DFT results

Ba1 Cu6 Sn2 in P4/mmm, No. 123
functional: r²SCAN
N(EF): 0.33 per eV per atom

S1 Se2 in P2_1/c, No. 14, temperature: 900, bands: hse06, carriers: electrons, doping: 19
functional: perturbation theory (r2SCAN)
ion-clamped dielectric constant passed to AMSET: 6.0

melt-quenched amorphous As27Ge22Te51
functional: r²SCAN
remark: a learned potential made the glass
static dielectric constant: 23.925

F6 In1 Rh1 in R-3, No. 148, temp. 600 K
functional: r²SCAN
heat-carrier mean free path (median): 14 nm
median group velocity vg of the heat carriers: 3.0 km s⁻¹
median lifetime of the phonons responsible for heat conduction: 4.5 ps

F2 K1 in C2, No. 5
functional: r²SCAN
NN F–F separation: 1.95 Å
distance between the nearest potassium and fluorine atoms: 2.61 Å

Ni1 Pt1 Ti2 in P4/mmm, No. 123
functional: r²SCAN
DOS at the Fermi level (SOC included): 0.75 per eV per atom
SOC-corrected cohesive energy: 5.42 eV atom⁻¹

Cr1 F6 Zn1 in R-3, No. 148
functional: r2SCAN+U
formation energy relative to the convex hull: 0.0 meV atom⁻¹
crystallographic density Dx: 4.02 g/cm^3

O6 Po1 Ti2 in C2, No. 5
functional: HSE
calculated minimum vertical gap between the valence and conduction bands: 3.60 eV
calculated band gap including spin-orbit coupling: 2.47 eV
crystallographic density Dx: 5.91 g/cm^3
decomposition energy ΔEd (compound minus competing phases): 6 meV atom⁻¹

amorphous HfSiO4, interstitial B
functional: HSE
remark: this method missed its lab check; a learned potential made the glass; only 2 of 6 sites gave a value
trap level σ over sites (vertical transition +2 → +1, energies from Ev): 0.38 eV

Eu2 Si1 in Pnma, No. 62
functional: r²SCAN
B0: 33 GPa

Cd1 F6 Pb1 Rb2 in Fm-3m, No. 225
functional: r²SCAN
principal EFG component Vzz at the Rb site: 0.00 ×10²¹ V/m²
principal EFG component Vzz at the Pb site: 0.00 ×10²¹ V/m²
principal EFG component Vzz at the Cd site: 0.00 ×10²¹ V/m²
principal EFG component Vzz at the F site: 5.52 ×10²¹ V/m²
electric field gradient asymmetry η at the fluorine nucleus: 0.00

La3 P2 S1 in Immm, No. 71
functional: r2SCAN+rVV10
unscreened free-carrier plasma energy ħω_p: 3.80 eV
minimum principal-axis bare plasma energy ħω_p,min: 3.74 eV
ħω of the lowest plasmon: 1.28 eV
extent of the optically clear region above the plasmon energy: 0.46 eV
opaque-surface solar absorptance α_sol: 63 %
luminous transmittance of a 10 nm thick film: 57 %